DFT results

compound, symmetry, functional, result
Ca4RhCu3, Pmm2, r²SCAN, elastic constant C11 61.7 GPa; elastic constant C12 31.0 GPa; elastic constant C13 30.8 GPa; elastic constant C22 74.6 GPa; elastic constant C23 34.6 GPa; elastic constant C33 62.2 GPa
monoclinic Zn₂CdS₃, "Cc, No. 9", r²SCAN, elastic constant C11 118 GPa; elastic constant C12 54.4 GPa; elastic constant C13 44.6 GPa; elastic constant C22 119 GPa; elastic constant C23 45.4 GPa; elastic constant C33 122 GPa
rhombohedral In₃TeSe₃, "R3̄, No. 148", r2SCAN+rVV10, elastic constant C11 73.0 GPa; elastic constant C12 27.4 GPa; elastic constant C13 16.7 GPa; elastic constant C33 39.0 GPa; elastic constant C44 9.8 GPa; elastic constant C14 -0.2 GPa
orthorhombic RhMo₃V₄, "Pmmm, No. 47", r²SCAN, elastic constant C11 395 GPa; elastic constant C12 163 GPa; elastic constant C13 163 GPa; elastic constant C22 355 GPa; elastic constant C23 208 GPa; elastic constant C33 356 GPa
orthorhombic ordered Cd₀.₅Zn₀.₅S, "Pna2₁, No. 33", r²SCAN, elastic constant C44 21.6 GPa; elastic constant C55 20.4 GPa; elastic constant C66 24.1 GPa
monoclinic InBr₂Cl, "C2, No. 5", r2SCAN+rVV10, elastic constant C44 6.3 GPa; elastic constant C55 4.8 GPa; elastic constant C66 12.9 GPa; elastic constant C15 1.3 GPa; elastic constant C25 -1.5 GPa; elastic constant C35 -0.5 GPa
monoclinic Al₂Sr₂BaAs₄, "C2/m, No. 12", r2SCAN+rVV10, elastic constant C11 81.7 GPa; elastic constant C12 26.8 GPa; elastic constant C13 31.6 GPa; elastic constant C22 94.7 GPa; elastic constant C23 13.3 GPa; elastic constant C33 35.7 GPa
monoclinic Y₆SiP₂S₃, "C2/m, No. 12", r²SCAN, elastic constant C11 193 GPa; elastic constant C12 32.5 GPa; elastic constant C13 33.7 GPa; elastic constant C22 164 GPa; elastic constant C23 68.5 GPa; elastic constant C33 159 GPa
Dy3Ir3Ga8, Immm, r²SCAN, elastic constant C44 60.7 GPa; elastic constant C55 85.7 GPa; elastic constant C66 54.4 GPa
rhombohedral SrNiC₂O₆, "R3̄, No. 148", r2SCAN+U, elastic constant C11 199 GPa; elastic constant C12 81.6 GPa; elastic constant C13 69.5 GPa; elastic constant C33 105 GPa; elastic constant C44 34.7 GPa; elastic constant C14 20.5 GPa
monoclinic Zr₄CTe₅, "C2/m, No. 12", r2SCAN+rVV10, elastic constant C44 32.5 GPa; elastic constant C55 33.5 GPa; elastic constant C66 42.5 GPa; elastic constant C15 3.5 GPa; elastic constant C25 -5.6 GPa; elastic constant C35 -8.7 GPa
orthorhombic Sc₅Si₂Te₂, "Cmce, No. 64", r²SCAN, elastic constant C44 39.9 GPa; elastic constant C55 50.9 GPa; elastic constant C66 39.8 GPa
quadruple perovskite Mn₄Cu₃SmO₁₂, "Im3̄, No. 204", r2SCAN+U, elastic constant C11 354 GPa; elastic constant C12 150 GPa; elastic constant C44 114 GPa
inverse perovskite PbNd₃N, -, r2SCAN+rVV10, elastic constant C11 169 GPa; elastic constant C12 42.8 GPa; elastic constant C44 46.9 GPa
orthorhombic CuIrY, "Imma, No. 74", r²SCAN, elastic constant C44 73.3 GPa; elastic constant C55 68.0 GPa; elastic constant C66 33.8 GPa
monoclinic PdNb₂Se₂S₄, "C2/m, No. 12", r2SCAN+rVV10, elastic constant C11 43.2 GPa; elastic constant C12 13.1 GPa; elastic constant C13 22.9 GPa; elastic constant C22 171 GPa; elastic constant C23 32.7 GPa; elastic constant C33 165 GPa